DFT (r2SCAN) predicts that Pd9Pt2Zn (P4/mmm) has a Pd 4d projected DOS at the Fermi level (states/eV per Pd atom) of 1.24, a Pt 5d projected DOS at the Fermi level (states/eV per Pt atom) of 1.32 and a Zn 3d projected DOS at the Fermi level (states/eV per Zn atom) of 0.010.